Calculated properties

Hf$_{2}$TiNi$_{4}$Sb$_{4}$ in I$\bar{4}$2m | r²SCAN | average LO phonon energy: 31 meV
Te$_{3}$SeO$_{8}$ in P$\bar{1}$ | r²SCAN+rVV10 and r²SCAN | average LO phonon energy: 57 meV
alpha-BaZr(PO$_{4}$)$_{2}$ | r²SCAN | average LO phonon energy: 47 meV
KNaNbOF$_{5}$ in Pna2$_{1}$ | r²SCAN | average LO phonon energy: 44 meV
K$_{3}$VO$_{2}$(SO$_{4}$)$_{2}$ in P2$_{1}$ | r²SCAN | average LO phonon energy: 34 meV
MgZnSi$_{2}$As$_{4}$ in I$\bar{4}$ | r²SCAN | average LO phonon energy: 39 meV
BiSbS$_{3}$ in Pnma | r²SCAN+rVV10 and r²SCAN | average LO phonon energy: 26 meV
omeiite (OsAs$_{2}$) | r²SCAN | average LO phonon energy: 32 meV
In2SnO5 in Cmcm | r²SCAN | average LO phonon energy: 64 meV
Ca$_{2}$RhSbO$_{6}$ in P2$_{1}$/c | r²SCAN | average LO phonon energy: 62 meV
ordered Cd$_{0.2}$Zn$_{0.8}$Se in R3m | r²SCAN | average LO phonon energy: 29 meV
Y$_{2}$Cu$_{2}$O$_{2}$TeSe in P4mm | r²SCAN | average LO phonon energy: 34 meV